{"formula": "HfZr5In3N3 (hafnium zirconium indium nitride)", "sg": "Cm", "xc": "HSE06", "cell volume V (24 atoms) [Å³]": 413.6, "volume per atom [Å³]": 17.23}
{"formula": "Bi4S3Te3", "sg": "R3m", "xc": "r2SCAN+D3(BJ)", "volume of the unit cell (hexagonal axes) [Å³]": 905.5, "number of formula units Z": 3}
{"formula": "SrLa2O4", "sg": "Fd-3m", "xc": "r²SCAN", "conventional cell volume [Å³]": 1100, "number of atoms in the cell": 56}
{"formula": "Y4Bi2S9 (yttrium bismuth sulfide)", "sg": "P-3c1", "xc": "r2SCAN+rVV10", "volume of the unit cell (Z = 2) [Å³]": 772.2}